Calculated properties

According to r2SCAN, Al3WTi6 (space group P21/m) has an energy above hull of 28 meV/atom, a cohesive energy of 4.98 eV/atom, a states at Fermi level of 0.62 per eV per atom, an unenhanced Sommerfeld coefficient of 14.6 mJ/(mol K²), a density of 5.59 g/cm³ and a formation energy with spin-orbit coupling of -0.292 eV/atom. At the r2SCAN level, CrRuRh4 (space group C2/m) shows an energy above hull of 58 meV/atom, a cohesive energy of 5.31 eV/atom, a states at Fermi level of 0.90 per eV per atom, an unenhanced Sommerfeld coefficient of 12.66 mJ/(mol K²) and a density of 11.48 g/cm³. At the r2SCAN level, Ga6Sc2Ca (space group Immm) shows an energy above hull of 48 meV/atom, a cohesive energy of 3.59 eV/atom, a states at Fermi level of 0.23 per eV per atom, an unenhanced Sommerfeld coefficient of 4.86 mJ/(mol K²) and a density of 4.99 g/cm³. At the r2SCAN level, CrNdB4 (space group Pbam) shows an energy above hull of 0.0 meV/atom, a states at Fermi level of 0.05 per eV per atom, an unenhanced Sommerfeld coefficient of 0.78 mJ/(mol K²), a density of 6.29 g/cm³ and a net moment without 4f moments of 0.00 μB per formula unit. In experiments on CoGe2 (face-centered orthorhombic), the density is 7.5 g/cm³. At the r2SCAN level, CoGe2 (space group Fm-3m) shows an energy above hull of 62 meV/atom, a cohesive energy of 4.17 eV/atom, a states at Fermi level of 0.42 per eV per atom, an unenhanced Sommerfeld coefficient of 2.94 mJ/(mol K²) and a density of 7.72 g/cm³. According to r2SCAN, Mn3LaSi2 (space group C2/m) has an energy above hull of 38 meV/atom, a cohesive energy of 4.31 eV/atom, a states at Fermi level of 0.67 per eV per atom, an unenhanced Sommerfeld coefficient of 9.48 mJ/(mol K²) and a density of 5.52 g/cm³. At the r2SCAN level, Ni8As2P (space group Immm) shows an energy above hull of 89 meV/atom, a cohesive energy of 4.42 eV/atom, a states at Fermi level of 0.58 per eV per atom, an unenhanced Sommerfeld coefficient of 15.0 mJ/(mol K²) and a density of 8.60 g/cm³. According to r2SCAN, RuCrTaTi (space group P4mm) has an energy above hull of 78 meV/atom, a cohesive energy of 5.95 eV/atom, a states at Fermi level of 0.47 per eV per atom, an unenhanced Sommerfeld coefficient of 4.40 mJ/(mol K²), a density of 10.74 g/cm³ and a formation energy with spin-orbit coupling of -0.348 eV/atom. At the PBEsol+DMFT at 600 K with a fixed double counting level, NiVB (space group P-62m) (double counting: fixed, bands: pbesol, kelvin: 600) shows a magnetic ions' share of the states at the poorer edge of the gap by DMFT, taken as 0 if there is no gap or a wide band sets it of 0.00 % and an electronic heat capacity coefficient by DMFT of 3.6 mJ/(mol K²). According to r2SCAN, CuMo (space group P4/mmm) has a lowest optical phonon at the zone centre (negative if imaginary) of 158.8 cm⁻¹, a mean linear thermal expansion coefficient at 300 K of 9.258 10⁻⁶/K, a mean Grüneisen parameter at 300 K of 2.026, a heat capacity at constant pressure at 300 K of 48.66 J/(mol K) and an entropy at 298.15 K of 63.20 J/(mol K). At the r2SCAN level, Fe82Nb5B13 metallic glass (remark: a learned potential made the glass; some cells are partly ordered) shows a vibrational entropy at 300 K of 3.25 k_B per atom and a zero-point energy of 43.8 meV/atom. At the r2SCAN level, PtAl with In on 1 of 12 Al sites shows a volume change on forming from the elements of -7.58 %, a heat of formation of -1.05 eV/atom and an energy above competing phases of 0.022 eV/atom. In the lab, BeO (P63mc) shows a linear thermal expansion coefficient of 8.5 10⁻⁶/K (in the basal plane, 301 to 1022 K), a linear thermal expansion coefficient of 6.3 10⁻⁶/K (along c, 301 to 525 K) and a heat capacity of 25.4 J/(mol K) (298.15 K). In the lab, BeO (bromellite, P63mc) shows a standard entropy of 3.37 cal/(mol K) (298 K). According to r2SCAN, BeO (space group P42/mnm) has a lowest optical phonon at the zone centre (negative if imaginary) of 186.8 cm⁻¹, a thermal expansion coefficient across the c axis at 300 K of 5.096 10⁻⁶/K, a thermal expansion coefficient along the c axis at 300 K of 3.360 10⁻⁶/K, a heat capacity at constant pressure at 300 K of 26.16 J/(mol K) and an entropy at 298.15 K of 14.470 J/(mol K). At the PBEsol+DMFT level, NiSi2P3 (space group Imm2) (+3% axial strain in the [100] direction) shows an electronic heat capacity coefficient γ of 5.028 mJ/(mol K²). At the r2SCAN level, AgTi2N (space group R-3m) shows an energy above hull of 77 meV/atom, a cohesive energy of 5.27 eV/atom, a states at Fermi level of 0.28 per eV per atom, an unenhanced Sommerfeld coefficient of 2.64 mJ/(mol K²) and a density of 6.65 g/cm³. At the r2SCAN level, Sc3Ca2S6 (space group C2/m) shows an energy above hull of 10 meV/atom, a cohesive energy of 5.38 eV/atom, a states at Fermi level of 0.30 per eV per atom, an unenhanced Sommerfeld coefficient of 7.7 mJ/(mol K²) and a density of 2.87 g/cm³. Experiment gives Te (hexagonal (trigonal symmetry), P3121) at ambient pressure a standard entropy of 11.88 cal/(mol K) (298 K). At the PBEsol level, Te (space group P3121) (under 0.5 GPa) shows an entropy at 298.15 K of 48.41 J/(mol K). According to r2SCAN, Al6Ga2Mn (space group P-62m) has an energy above hull of 88 meV/atom, a cohesive energy of 3.40 eV/atom, a states at Fermi level of 0.31 per eV per atom, an unenhanced Sommerfeld coefficient of 6.57 mJ/(mol K²) and a density of 4.21 g/cm³. According to a learned potential, quasi-harmonic to first order, at constant pressure, without any electrons' part, on a structure that the potential relaxed and DFT didn't, Al3ScSe6 (space group P-31c) has a heat capacity at constant pressure at 300 K by a learned potential of 227 J/(mol K). According to r2SCAN+rVV10, Al4MnZnSe8 (space group P-4) has an isochoric heat capacity (50 K) of 104 J/(mol K), an isochoric heat capacity (100 K) of 199 J/(mol K), an isochoric heat capacity (200 K) of 287 J/(mol K), an isochoric heat capacity (298 K) of 318 J/(mol K), an isochoric heat capacity (600 K) of 340 J/(mol K) and an isochoric heat capacity (1000 K) of 346 J/(mol K). According to r2SCAN+rVV10, AgSb4 (space group P21/c) has an energy above hull of 95 meV/atom, a cohesive energy of 2.77 eV/atom, a states at Fermi level of 0.33 per eV per atom, an unenhanced Sommerfeld coefficient of 3.85 mJ/(mol K²), a density of 6.73 g/cm³ and a formation energy with spin-orbit coupling of 0.095 eV/atom. According to r2SCAN+rVV10, BiGeTe3 (space group P-31m) has an isochoric heat capacity (50 K) of 68.5 J/(mol K), an isochoric heat capacity (100 K) of 100.5 J/(mol K), an isochoric heat capacity (200 K) of 117.0 J/(mol K), an isochoric heat capacity (298 K) of 121.0 J/(mol K), an isochoric heat capacity (600 K) of 124.0 J/(mol K) and an isochoric heat capacity (1000 K) of 124.5 J/(mol K). According to r2SCAN, Zr3Mn4Ge4 (space group Immm) has an energy above hull of 42 meV/atom, a cohesive energy of 4.71 eV/atom, a states at Fermi level of 0.46 per eV per atom, an unenhanced Sommerfeld coefficient of 11.9 mJ/(mol K²) and a density of 7.10 g/cm³. At the PBEsol+DMFT level, Ta2AgCo3Ni2 (space group Cmmm) shows an electronic heat capacity coefficient γ of 4.488 mJ/(mol K²). According to r2SCAN, Cu9Al4:Pb (8 Pb_Al per 16 Al sites) (remark: it fails the test of stability) has a volume change on forming from the elements of -3.60 %, a heat of formation of 0.0194 eV/atom and an energy above competing phases of 0.15 eV/atom. At the r2SCAN level, SrScB2O6 (space group R-3) shows a vibrational entropy (50 K) of 18 J/(mol K), a vibrational entropy (100 K) of 57 J/(mol K), a vibrational entropy (200 K) of 135 J/(mol K), a vibrational entropy (298 K) of 198 J/(mol K), a vibrational entropy (600 K) of 335 J/(mol K) and a vibrational entropy (1000 K) of 451 J/(mol K). At the r2SCAN level, Gd2AgAl3 (space group R-3m) shows an energy above hull of 0.0 meV/atom, a cohesive energy of 4.11 eV/atom, a states at Fermi level of 0.49 per eV per atom, an unenhanced Sommerfeld coefficient of 7.02 mJ/(mol K²) and a density of 6.78 g/cm³. At the r2SCAN+rVV10 level, In3SbS2 (space group Pmn21) shows an isochoric heat capacity (50 K) of 71.4 J/(mol K), an isochoric heat capacity (100 K) of 116.4 J/(mol K), an isochoric heat capacity (200 K) of 139.2 J/(mol K), an isochoric heat capacity (298 K) of 144.6 J/(mol K), an isochoric heat capacity (600 K) of 148.2 J/(mol K) and an isochoric heat capacity (1000 K) of 149.4 J/(mol K). According to PBEsol+DMFT, HgPdZr4 (space group P4/mmm) has an electronic heat capacity coefficient γ of 11.898 mJ/(mol K²). At the r2SCAN level, Ag2BF6 (space group Pmc21) shows an energy above hull of 38 meV/atom, a cohesive energy of 4.00 eV/atom, a states at Fermi level of 0.22 per eV per atom, an unenhanced Sommerfeld coefficient of 4.59 mJ/(mol K²) and a density of 4.25 g/cm³. According to PBEsol+DMFT, Ir2PtNi (space group P4/mmm) has an electronic heat capacity coefficient γ of 10.316 mJ/(mol K²). At the r2SCAN level, Cu2Si (space group Immm) shows a lowest optical phonon at the zone centre (negative if imaginary) of 140.3 cm⁻¹, a mean linear thermal expansion coefficient at 300 K of 19.54 10⁻⁶/K, a mean Grüneisen parameter at 300 K of 2.625, a heat capacity at constant pressure at 300 K of 73.50 J/(mol K) and an entropy at 298.15 K of 94.23 J/(mol K).